| Crystal | Symmetry | Theory | Result |
|---|---|---|---|
| Gd$_3$Pb$_7$ | Cmmm, #65 | MACE-MPA-0 (machine-learned potential) | unit-cell volume (Z = 2) 589.6 Å³; volume per atom 29.48 Å³ |
| Nb$_2$NiBi | P2$_1$/m, #11 | HISS | unit-cell volume 142.2 Å³; number of atoms in the cell 8; volume per atom 17.77 Å³ |